{"compound": "LiBa2AgTe2F2", "space_group": "No. 49", "method": "r2SCAN meta-GGA", "cell volume (16 atoms) [Å³]": 398.9, "volume per atom [Å³]": 24.93}
{"compound": "Sn3Te4", "space_group": "No. 166", "method": "r2SCAN+rVV10", "cell volume (hexagonal axes, Z = 3) [Å³]": 670.3}
{"compound": "Ta2PtGe2", "space_group": "No. 12", "method": "DFT (PBEsol)", "cell volume (20 atoms) [Å³]": 326.2}
{"compound": "Rh3Pt", "space_group": "No. 221", "method": "SCAN", "cell volume [Å³]": 55.20, "number of atoms in the cell": 4}
{"compound": "BaSrAu4Ag2Zn4", "space_group": "No. 12", "method": "r2SCAN meta-GGA", "cell volume [Å³]": 513.8, "number of formula units Z": 2}
{"compound": "Na2US3", "space_group": "C2/m", "method": "r2SCAN meta-GGA", "cell volume (Z = 4) [Å³]": 556.0}
{"compound": "LiSrSb", "space_group": "No. 194", "method": "SevenNet-l3i5+D3(BJ) (machine-learned potential)", "cell volume (6 atoms) [Å³]": 161.3}
{"compound": "NbReS2Se2", "space_group": "No. 187", "method": "r2SCAN+D3(BJ)", "cell volume (6 atoms) [Å³]": 119.3}